Computed values

With PET-OMat-S (machine-learned potential), we obtain for tetragonal TaPt2Al (P4/mmm, No. 123) a unit-cell volume (Z = 1) of 61.83 Å³ and a volume per atom of 15.46 Å³.
With HSE06+D3, we obtain for monoclinic C6H6N2O4Se (Cc, No. 9) a unit-cell volume (Z = 4) of 809.1 Å³.
Calculations on Mg2CuNiGe2 (Ibam) with r2SCAN+rVV10 yield a unit-cell volume of 379.0 Å³ and a number of formula units Z of 4.
With DFT-r2SCAN, we obtain for orthorhombic Li2PbCdF8 (Cmmm, No. 65) a unit-cell volume (Z = 2) of 308.6 Å³.